Simulation summary

## YP3O9 (Cc)
r2SCAN results
energy above hull: 12 meV/atom
cohesive energy: 5.79 eV/atom
density: 2.82 g/cm³

## NiMn(OH)2Cl2 (P3m1)
r2SCAN+U+rVV10 results
energy above hull: 37 meV/atom
density: 3.55 g/cm³

## Na3NiSc2O6 (C2/m)
r2SCAN+U results
energy above hull: 45 meV/atom
density: 3.93 g/cm³

## Ba3ZrS5 (I4/mcm)
r2SCAN+rVV10 results
energy above hull: 63 meV/atom
cohesive energy: 5.35 eV/atom
density: 4.29 g/cm³

## RbInCrBr6 (P312)
r2SCAN+U+rVV10 results
energy above hull: 127 meV/atom
density: 3.89 g/cm³

## Ba2Sr2CaTi5O15 (Pm)
r2SCAN results
energy above hull: 17 meV/atom
cohesive energy: 6.45 eV/atom
density: 5.23 g/cm³

## RbMoO2F3 (Imma)
r2SCAN results
energy above hull: 0.0 meV/atom
cohesive energy: 4.79 eV/atom
density: 3.81 g/cm³

## Li6ReO6 (P-1)
r2SCAN results
energy above hull: 21 meV/atom
cohesive energy: 4.69 eV/atom
density: 4.43 g/cm³
formation energy with spin-orbit coupling: -2.066 eV/atom

## LaCoTeO6 (P312)
r2SCAN+U results
energy above hull: 0.0 meV/atom
density: 6.01 g/cm³
formation energy with spin-orbit coupling: -2.058 eV/atom

## Rb2AgH3 (Fmmm)
r2SCAN+rVV10 results
energy above hull: 57 meV/atom
cohesive energy: 2.10 eV/atom
density: 3.03 g/cm³

## GeNb2O6 (C2/c)
r2SCAN results
energy above hull: 23 meV/atom
cohesive energy: 6.28 eV/atom
density: 5.17 g/cm³

## TaHS2 (R3m)
r2SCAN+rVV10 results
energy above hull: 0.0 meV/atom
cohesive energy: 5.22 eV/atom
density: 6.74 g/cm³
formation energy with spin-orbit coupling: -1.007 eV/atom

## C14H28N2O12Zn (P-1)
r2SCAN+rVV10 results
energy above hull: 96 meV/atom
cohesive energy: 4.47 eV/atom
density: 1.68 g/cm³

## Ba2LaRuO6 (R-3)
r2SCAN results
energy above hull: 0.0 meV/atom
cohesive energy: 5.79 eV/atom
density: 6.46 g/cm³

## CoGaCr4S8 (F-43m)
r2SCAN results
energy above hull: 0.0 meV/atom
cohesive energy: 4.19 eV/atom
density: 4.00 g/cm³

## K4AgCd3F12 (Im-3m)
r2SCAN results
energy above hull: 42 meV/atom
cohesive energy: 3.50 eV/atom
density: 4.10 g/cm³